Simulation summary

r2SCAN+rVV10 gives BaSrNi3 in P3m1 an E_hull of 5 meV/atom, an atomisation energy per atom of 3.79 eV per atom, a DOS at the Fermi level of 0.66 per eV per atom, an unenhanced Sommerfeld coefficient γ of 7.75 mJ/(mol K²) and a density ρ of 5.15 g/cm3.
DFT (r2SCAN) gives Hf9TiIn2 in P4/mmm an E_hull of 28 meV/atom, an atomisation energy per atom of 5.66 eV per atom, a DOS at the Fermi level of 0.88 per eV per atom, an unenhanced Sommerfeld coefficient γ of 24.8 mJ/(mol K²), a density ρ of 12.15 g/cm3 and an E_form (SOC) of -0.097 eV per atom.
r2SCAN+rVV10 gives RbAmTe2 in R-3m an E_hull of 1 meV/atom, an atomisation energy per atom of 3.54 eV per atom, a DOS at the Fermi level of 0.75 per eV per atom, an unenhanced Sommerfeld coefficient γ of 7.04 mJ/(mol K²), a density ρ of 6.28 g/cm3 and an E_form (SOC) of -1.444 eV per atom.
DFT (r2SCAN) predicts that V5Cr4Zn in P4/mmm has an E_hull of 43 meV/atom, an atomisation energy per atom of 3.85 eV per atom, a DOS at the Fermi level of 0.83 per eV per atom, an unenhanced Sommerfeld coefficient γ of 19.6 mJ/(mol K²) and a density ρ of 6.77 g/cm3.
DFT (r2SCAN) gives Ca2Au5Zn12 in R-3m an E_hull of 85 meV/atom, an atomisation energy per atom of 2.33 eV per atom, a DOS at the Fermi level of 0.29 per eV per atom, an unenhanced Sommerfeld coefficient γ of 13.1 mJ/(mol K²), a density ρ of 9.47 g/cm3 and an E_form (SOC) of -0.290 eV per atom.
DFT (r2SCAN) gives Sc4CuZn in P4/mmm an E_hull of 59 meV/atom, an atomisation energy per atom of 3.77 eV per atom, a DOS at the Fermi level of 0.82 per eV per atom, an unenhanced Sommerfeld coefficient γ of 11.52 mJ/(mol K²) and a density ρ of 4.23 g/cm3.
DFT (r2SCAN) predicts that Ba2Am(BO3)2 in C2/m has an E_hull of 22 meV/atom, an atomisation energy per atom of 6.21 eV per atom, a DOS at the Fermi level of 0.08 per eV per atom, an unenhanced Sommerfeld coefficient γ of 2.1 mJ/(mol K²), a density ρ of 6.49 g/cm3 and an E_form (SOC) of -2.941 eV per atom.
DFT (r2SCAN) predicts that ScNi2Ge2Si in I4/mmm has an E_hull of 45 meV/atom, an atomisation energy per atom of 4.86 eV per atom, a DOS at the Fermi level of 0.46 per eV per atom, an unenhanced Sommerfeld coefficient γ of 6.54 mJ/(mol K²) and a density ρ of 6.19 g/cm3.
DFT (r2SCAN) gives LiCe4OS6 in P6_3mc an E_hull of 0.0 meV/atom, an atomisation energy per atom of 5.62 eV per atom, a DOS at the Fermi level of 1.07 per eV per atom, an unenhanced Sommerfeld coefficient γ of 30.4 mJ/(mol K²) and a density ρ of 5.13 g/cm3.
DFT (r2SCAN) gives YMgRu in P2_1/c an E_hull of 36 meV/atom, an atomisation energy per atom of 4.25 eV per atom, a DOS at the Fermi level of 0.68 per eV per atom, an unenhanced Sommerfeld coefficient γ of 4.80 mJ/(mol K²) and a density ρ of 5.47 g/cm3.
DFT (r2SCAN) predicts that Hf2W4Al3C3 in C2/c has an E_hull of 85 meV/atom, an atomisation energy per atom of 6.90 eV per atom, a DOS at the Fermi level of 0.41 per eV per atom, an unenhanced Sommerfeld coefficient γ of 11.8 mJ/(mol K²), a density ρ of 12 g/cm3 and an E_form (SOC) of -0.365 eV per atom.
DFT (r2SCAN) predicts that MoPd4Pt3 in Pmmn has an E_hull of 6 meV/atom, an atomisation energy per atom of 5.05 eV per atom, a DOS at the Fermi level of 0.88 per eV per atom, an unenhanced Sommerfeld coefficient γ of 16.48 mJ/(mol K²), a density ρ of 15.29 g/cm3 and an E_form (SOC) of -0.164 eV per atom.